DFT results

With PET-OMAD-S (machine-learned potential), we obtain for rhombohedral RuGa [R-3m] a longitudinal sound velocity v_l (polycrystalline) of 5.537 km s⁻¹, an isotropic aggregate V_S of 2.903 km s⁻¹ and a Debye temperature from elastic wave velocities of 407.6 K.